Y3AuAl3Ge2 (space group P-62m)
functional: r²SCAN+SOC
volume of the unit cell: 182.1 Å³
number of atoms in the cell: 9

RbFe3O5 (space group P-1)
functional: r2SCAN
volume of the unit cell (Z = 2): 223.0 Å³

PmUSn3 (space group Pmma)
functional: r2SCAN
volume of the unit cell: 553.8 Å³
number of formula units Z: 4

AlV2O4 (space group Pmma)
functional: r²SCAN+U
volume of the unit cell (14 atoms): 145.0 Å³
volume per atom: 10.36 Å³

Ba4SrCaN2Bi2 (space group Cmmm)
functional: PBEsol
volume of the unit cell: 608.5 Å³
number of formula units Z: 2

Nb7O12F9 (space group R3)
functional: r²SCAN+rVV10
volume of the unit cell (hexagonal axes, Z = 3): 1274 Å³

GaSnTe2 (space group P4/mmm)
functional: r2SCAN
volume of the unit cell: 115.9 Å³
number of formula units Z: 1

LiSrBi (space group Pnma)
functional: r2SCAN
volume of the unit cell: 348.5 Å³
number of formula units Z: 4

RbBa23Sr8O32 (space group P4/mmm)
functional: r2SCAN
volume of the unit cell (Z = 1): 1302 Å³

SmCoGe2 (space group Cmcm)
functional: r2SCAN
volume of the unit cell: 292.2 Å³
number of formula units Z: 4
volume per atom: 18.26 Å³

Ru3Co2Cu (space group Amm2)
functional: PET-OMat-S (machine-learned potential)
volume of the unit cell: 150.7 Å³
number of atoms in the cell: 12

MnNiSn (space group Cmcm)
functional: PET-OMat-S (machine-learned potential)
volume of the unit cell (Z = 4): 181.8 Å³